DFT results

When monoclinic CdC4N2H4Cl2 (space group C2/m, no. 12) is calculated with r2SCAN+rVV10, the electric field gradient V_zz at Cd is -3.56 ×10²¹ V/m², the EFG asymmetry (Cd) is 0.21, the electric field gradient V_zz at C is 3.31 ×10²¹ V/m², the EFG asymmetry (C) is 0.79, the electric field gradient V_zz at N is -8.24 ×10²¹ V/m² and the EFG asymmetry (N) is 0.47. When NiO2 (space group R-3m) is calculated with r2SCAN+U+rVV10, the E_hull is 173 meV atom⁻¹ and the volumetric mass density is 4.73 g cm⁻³. When Cd4SbAs3Br4 (space group Cm) is calculated with rVV10, the volumetric mass density is 5.226 g cm⁻³, the average nearest-neighbor distance is 2.658 Å, the lattice parameter a is 9.432 Å, the b-axis lattice constant is 8.139 Å, the c is 9.915 Å and the lattice parameter β (conventional cell) is 111.3 deg. We ran r2SCAN+rVV10 on the (010) surface plane of orthorhombic TaNi5PoSe (space group Cmmm, no. 65) (spin polarization neglected) and found that its work function is 4.05 eV. When BiScS2 (space group C2/c) is calculated with r2SCAN+rVV10, the 6s-projected local density of states at the Fermi level per eV per bismuth atom is 0.026, the 6p-projected local density of states at the Fermi level per eV per bismuth atom is 0.40, the 3d-projected local density of states at the Fermi level per eV per scandium atom is 0.025 and the 3p-projected local density of states at the Fermi level per eV per sulfur atom is 0.018. When orthorhombic ordered Ba0.5Ca2.5Ag (space group Immm, no. 71) is calculated with r2SCAN meta-GGA, the bulk modulus K is 21 GPa. We ran r2SCAN meta-GGA on MgNi3Sn2 (space group P6/mmm) (remark: metallic, and in good metals electrons carry most of the heat) and found that its Pugh's ductility index (B/G) is 2.52, its longitudinal speed of sound is 4.86 km s⁻¹, its transverse wave speed c_T is 2.47 km s⁻¹, its v_m is 2.77 km s⁻¹, its Debye temperature θ_D is 323 K and its minimum phonon thermal conductivity is 0.83 W/mK. We ran r2SCAN+rVV10 on monoclinic Ta2O5(110) with a hexagonal Ti(10-11) overlayer and found that its shortest interfacial contact distance is 1.93 Å and its interfacial dipole energy is 0.83 eV. When KZnGaCl4 (space group P21/m) is calculated with r2SCAN meta-GGA, the r2SCAN gap without SOC is 4.21 eV. When CaZn4Te5 (space group I-4m2) is calculated with r2SCAN meta-GGA (remark: without LO-TO splitting), the highest optical phonon frequency at Γ is 248 cm^-1. When cubic Cs2KCeF6 (space group Fm-3m, no. 225) is calculated with r2SCAN+U, the elastic tensor component C11 is 68.4 GPa, the elastic tensor component C12 is 13.1 GPa and the elastic tensor component C44 is 9.2 GPa. When the (116) surface plane of tetragonal V6WRu (space group I4/mmm, no. 139) is calculated with r2SCAN meta-GGA, the work function is 4.36 eV. We ran r2SCAN+rVV10 on trigonal TlPbPuBr6 (space group P-31c, no. 163) and found that its atomic volume is 37.8 Å^3/atom. When NiPt3Cu8 (space group P-3m1) is calculated with EAM (force field), the lowest optical phonon frequency at Γ (imaginary shown as negative) is 71.53 cm^-1. We ran HSE06 hybrid DFT on (0001)-oriented Y3Ge5 contact on (111)-oriented germanium, with gallium substituted for germanium at the interface (1.2×10¹⁴ atoms/cm²) (remark: a coarse k-mesh; an idealized interface; the same calculation in r2SCAN failed its lab check) and found that its change in n-type Schottky barrier height (doped − undoped) is 0.18 eV. We ran r2SCAN and r2SCAN+rVV10 on tetragonal In2Te3 (space group I4_1md, no. 109) (remark: signs depend on the cell's orientation) and found that its optical-phonon contribution to the Pockels tensor element r33 is -0.50 pm/V, its optical-phonon contribution to the Pockels tensor element r13 is 0.41 pm/V and its optical-phonon contribution to the Pockels tensor element r51 is -1.16 pm/V. We ran r2SCAN+rVV10 on cubic PbSe(100) with a rhombohedral GeTe(11-20) overlayer, fit 3 and found that its ideal work of separation is 0.460 J m⁻², its shortest interfacial contact distance is 2.58 Å and its interfacial dipole energy is 0.474 eV. We ran r2SCAN with HSE06 band edges on the V(Mg) defect in monoclinic Ba2MgSi2O7 (space group C2/c, no. 15) and found that its no. of unpaired electrons for defect charge +2 is 0.00, its no. of unpaired electrons for defect charge +1 is 1, its no. of unpaired electrons for defect charge 0 is 0.00, its no. of unpaired electrons for defect charge -1 is 1 and its no. of unpaired electrons for defect charge -2 is 0.00. When triclinic Na3B7O12 (space group P-1, no. 2) is calculated with HSE06 hybrid DFT, the calculated minimum vertical gap between the valence and conduction bands is 6.80 eV and the calculated E_g^SOC is 6.72 eV. We ran r2SCAN+rVV10 on monoclinic Ba12Pd5Pt (space group C2/m, no. 12) and found that its average Bader volume per Ba atom is 45.7 Å^3, its average Bader volume per Pd atom is 42.9 Å^3 and its average Bader volume per Pt atom is 43.5 Å^3. We ran SevenNet-l3i5 (machine-learned potential) on hexagonal ordered Mg0.75Hg0.25O (space group P-6m2, no. 187) and found that its lowest optical phonon frequency at Γ (imaginary shown as negative) is -196.1 cm^-1. We ran r2SCAN meta-GGA on tetragonal Li3AuO3 (space group P4_2/mnm, no. 136) (evaluated at temperature T = 300 K) and found that its phonon frequency at which cumulative κ_lat reaches 50% of the total is 39 cm^-1 and its phonon frequency at which cumulative κ_lat reaches 90% of the total is 264 cm^-1. When monoclinic Ca2Rh2As (space group C2/c, no. 15) is calculated with r2SCAN meta-GGA, the atomic volume is 20.3 Å^3/atom. We ran r2SCAN with HSE06 band edges on Tm on Hf's site in rutile HfO2 (space group P42/mnm) (remark: further charges may be stable) and found that its luminescence band width at room temperature for capture of an electron by the defect with charge 0 is 0.68 eV. When cubic Rb2SrPuO6 (space group Fm-3m, no. 225) is calculated with r2SCAN meta-GGA, the average net Bader charge per Rb atom is 0.87 e, the average net Bader charge per Sr atom is 1.65 e, the average net Bader charge per Pu atom is 2.82 e and the average net Bader charge per O atom is -1.03 e. When the (001) surface plane of cubic Ta4InSe4S4 (space group F-43m, no. 216) (t_film = 10.4 Å) is calculated with HSE06 hybrid DFT (remark: doubtful: it includes the strain energy of another functional's geometry), the surface formation energy is 0.24 J m⁻². When triclinic C16H10S2 (space group P-1, no. 2) is calculated with r2SCAN+rVV10, the E_hull is 314 meV atom⁻¹, the crystal binding energy relative to isolated atoms is 5.26 eV/atom and the volumetric mass density is 1.43 g cm⁻³. When tetragonal Ba2Ga7Sn (space group P-4m2, no. 115) is calculated with PBEsol with spin–orbit coupling, the Tc with μ* = 0.10 is 0.51 K and the Tc with μ* = 0.16 is 0.00 K. When tetragonal PdSbO4 (space group I4_1md, no. 109) is calculated with HSE06 hybrid DFT, the calculated energy gap for one spin direction is 2.42 eV. We ran r2SCAN meta-GGA on triclinic KAg5F8 (space group P1, no. 1) and found that its electron DOS effective mass is 11 m_0, its effective conduction band density of states (300 K) is 9e+20 cm^-3, its energy of the next same-spin conduction band above the lowest conduction band is 0.06 eV, its valence-band hole effective mass is 3.6 m_0, its density-of-states mass m_d* for holes is 4.8 m_0 and its VB effective density of states at room temperature is 2.7e+20 cm^-3. We ran rev-vdW-DF2 on a nanosheet of trigonal HfNbSnS6 (space group P312, no. 149) (number of layers: 1) and found that its cleavage energy is 0.33 J m⁻². We ran DD-RSH-CAM on Li on Mg's site in high-temperature clinoenstatite (MgSiO3) (space group C2/c) (site 4e at 0 0.74 0.25) (remark: further charges may be stable) and found that its (0/-) acceptor level above the valence band is 2.98 eV and its (0/-) acceptor level below the conduction band is 6.10 eV.